Computed values

| crystal | space group | theory | remark | result |
|---|---|---|---|---|
| K2P3 | Fmmm | r2SCAN | - | net magnetic moment per formula unit 0.00 μB |
| BiCuInSe4 | C2/m, no. 12 | r2SCAN+rVV10 | - | net magnetic moment per formula unit 0.00 μB |
| SrCuOCl2 | C2/c, no. 15 | r2SCAN | - | net moment 0.00 μB/formula unit |
| Pt5Co2Sn | I4/mmm, no. 139 | MS-B86bl | another spin order may be lower | magnetic moment per formula unit 4.58 μB |
| TaCl3 | C2/m | PBE | - | total spin moment 0.00 μB per formula unit |
| YAs | F-43m, no. 216 | HSE06 | - | total magnetic moment 0.00 μB per formula unit |
| U3B2N2 | P-6m2, no. 187 | r2SCAN | the magnetic order is undecided | total magnetic moment 0.00 μB per formula unit |
| YMn11Ge11O33(BO3) | P1 | HSE06 | the magnetic order is undecided | net magnetic moment per formula unit 5.00 μB |
| NaTlSe2 | I41/amd, no. 141 | r2SCAN | - | magnetic moment per formula unit 0.00 μB |
| Bi24RhAs7S48 | P1 | r2SCAN+rVV10 | - | magnetic moment 0.00 μB/formula unit |
| CuO | C2/c, no. 15 | r2SCAN+U | - | total spin moment 0.00 μB per formula unit |
| Hf3Al2 | P42/mnm, no. 136 | r2SCAN | - | net moment 0.00 μB/formula unit |